First-principles data

- VCsS3 (space group C2221): HSE06 hybrid DFT volume of the unit cell 538.5 Å³, number of formula units Z 4
- NbMgN2 (space group R-3m): DFT (PBEsol) volume of the conventional unit cell (hexagonal axes) 123.6 Å³, number of atoms in the cell 12
- CuCd2InSe4 (space group Cm): r2SCAN+rVV10 conventional cell volume (16 atoms) 419.7 Å³
- Ni6W2SiGe3 (space group I4mm): DFT (PBEsol) unit cell volume 294.5 Å³, number of formula units Z 2
- Na2ThAs2 (space group P-3m1): LC-ωPBE cell volume V 128.9 Å³, number of formula units Z 1, volume per atom 25.78 Å³
- PdPtFe2 (space group Cmmm): HSE06 hybrid DFT cell volume V (8 atoms) 113.5 Å³, volume per atom 14.19 Å³
- PdSi6 (space group C2/m): r2SCAN meta-GGA unit cell volume 2701 Å³, number of formula units Z 20
- Bi2CaO4 (space group C2/c): HSE06 hybrid DFT conventional cell volume 2044 Å³, number of atoms in the cell 112